First-principles data

## Ru5Y2GeSi2 [P4/mbm, #127]
r²SCAN results
mean interband ε2 from 800 to 2500 nm: 14

## CaBiFe2O6 [R3]
r²SCAN+U results
volume: 12.0 Å³/atom

## CuLi4TeO6 [C2, #5]
r²SCAN shifted to the HSE06 gap results
onset of direct absorption at 1 per μm: 4.02 eV
calculated onset above band gap: 0.04 eV
onset of direct absorption at 10 per μm: 5.23 eV
direct absorption at 589 nm: 0.00 per μm
efficiency of an ideal solar cell 0.5 μm thick by direct absorption: 0.0 %

## HfZr2Ni3PdAs4 [Pm]
HSE results
calculated band gap with spin-orbit coupling: 0.00 eV